DFT results

Within r2SCAN, orthorhombic CdHgSnSiP4 (Ama2, no. 40) is found to have a mean atomic volume of 23.4 A^3/atom.